Calculated properties

Pb4OSe3 (Pmmn) by DFT (r2SCAN) → unit cell volume (16 atoms) 449.4 Å³
monoclinic Ho2Mo2C3 (C2/m, monoclinic) by DFT (r2SCAN) → unit cell volume 204.8 Å³, number of formula units Z 2